{"formula": "scandium molybdenum phosphide (ScMo13P9)", "sg": "No. 187", "xc": "r2SCAN meta-GGA", "plasma energy ħω_p [eV]": 2.40, "root-mean-square Fermi velocity [×10⁵ m/s]": 2.71, "resistivity–mean free path product (ρλ) [×10⁻¹⁶ Ω m²]": 25.2, "smallest intraband plasma frequency [eV]": 1.97, "maximum Drude plasma frequency [eV]": 3.09, "resistivity scaling figure of merit ρλ for the best axis [×10⁻¹⁶ Ω m²]": 15.8}